{"compound": "orthorhombic GeN2Zn", "space_group": "Pna21, #33", "system": "Ag replacing Zn, 1 in 8", "method": "DFT (PBEsol)", "substitutional energy [eV]": 3.55}
{"compound": "Yb2Zn17", "space_group": "R-3m, #166", "method": "r2SCAN meta-GGA", "interband part of Im ε(ω) at a photon energy of 0.5 eV": 169, "interband part of Im ε(ω) at a photon energy of 0.75 eV": 88, "interband part of Im ε(ω) at a photon energy of 1 eV": 50, "interband part of Im ε(ω) at a photon energy of 1.25 eV": 29, "interband part of Im ε(ω) at a photon energy of 1.5 eV": 27, "interband part of Im ε(ω) at a photon energy of 2 eV": 25}
{"compound": "C14H14F3NO2", "space_group": "P-1, #2", "method": "r²SCAN+rVV10", "mean atomic volume [Å³/atom]": 8.9}
{"compound": "Cr3NiS6", "space_group": "R-3, #148", "method": "r2SCAN meta-GGA", "⟨q_Bader⟩(Ni) [e]": 0.84, "⟨q_Bader⟩(Cr) [e]": 1.40, "⟨q_Bader⟩(S) [e]": -0.84}
{"compound": "Fe3O24P6Ti", "space_group": "R3, #146", "method": "r²SCAN+U", "density [g cm⁻³]": 2.77}
{"compound": "Au3Mn2", "space_group": "I4/mmm, #139", "system": "+3% biaxial strain in the (001) plane, other dimensions held", "method": "PBEsol+DMFT", "maximum dynamically screened moment of a d shell in the paramagnetic state [Bohr magnetons]": 3.915, "largest instantaneous d-shell magnetic moment [Bohr magnetons]": 3.997}
{"compound": "β-gallia-structured Ga2O3(100)–Pd(001) interface", "experiment": "Pd on Ga2O3 (β): Schottky barrier for electrons 1.28 eV (single crystal, (010) face, 300 K, C-V)", "method": "r²SCAN+rVV10 with HSE06 band edges", "n-type Schottky barrier height [eV]": 0.91}
{"compound": "F11RbTc2", "space_group": "Ibam, #72", "method": "HSE06 hybrid DFT", "calculated minimum direct energy gap [eV]": 2.33}
{"compound": "Ca3Ge3Pt2", "space_group": "Cmcm, #63", "method": "r2SCAN meta-GGA", "Fermi-level DOS projected onto Ca 3d orbitals (per eV per Ca atom)": 0.32, "Fermi-level DOS projected onto Pt 5d orbitals (per eV per Pt atom)": 0.32, "Fermi-level DOS projected onto Ge 4s orbitals (per eV per Ge atom)": 0.029, "Fermi-level DOS projected onto Ge 4p orbitals (per eV per Ge atom)": 0.55}
{"compound": "Ag2Au6Sb", "space_group": "C2/m, #12", "method": "r2SCAN meta-GGA", "Fermi-level DOS including spin-orbit effects [per eV per atom]": 0.36}
{"compound": "S2TaTe2W", "space_group": "P3m1, #156", "system": "Sb replacing Te (site 2 of 4), 1 in 12", "method": "HSE06+D3(BJ)", "remark": "doubtful: the average over energy may be far from the value at the Fermi level itself, and can even change the other way", "N(E) within ~0.4 eV of E_F [states/eV per atom]": 0.334}
{"compound": "F8Sb2V", "space_group": "C2/c, #15", "method": "r²SCAN+U", "m_e* at 3° from c [m0]": 1.1, "electron effective mass along the b axis [m0]": 1.3, "CB effective mass m_e* at 3° from the a* direction [m0]": 1.8}